Sr₃CaZn₂ in P4/mmm / DFT-r2SCAN / formation energy relative to the convex hull: 45 meV per atom / cohesive energy (E_coh): 1.85 eV/atom / D(EF): 0.84 per eV per atom / unrenormalized Sommerfeld coefficient γ0: 11.94 mJ/(mol K²) / D_calc: 3.37 g/cm^3
LaNiPdGe₂ in P4/nmm / DFT-r2SCAN / formation energy relative to the convex hull: 0.0 meV per atom / cohesive energy (E_coh): 4.90 eV/atom / D(EF): 0.56 per eV per atom / unrenormalized Sommerfeld coefficient γ0: 6.65 mJ/(mol K²) / D_calc: 8.25 g/cm^3
Y3RuPt2In2Sn in Amm2 / DFT-r2SCAN / formation energy relative to the convex hull: 10 meV per atom / cohesive energy (E_coh): 5.18 eV/atom / D(EF): 0.62 per eV per atom / unrenormalized Sommerfeld coefficient γ0: 13.14 mJ/(mol K²) / D_calc: 9.53 g/cm^3 / formation energy with SOC: -0.941 eV/atom
LaMnCuSi₂ in I4̄m2 / DFT-r2SCAN / formation energy relative to the convex hull: 22 meV per atom / cohesive energy (E_coh): 4.68 eV/atom / D(EF): 0.42 per eV per atom / unrenormalized Sommerfeld coefficient γ0: 4.90 mJ/(mol K²) / D_calc: 5.83 g/cm^3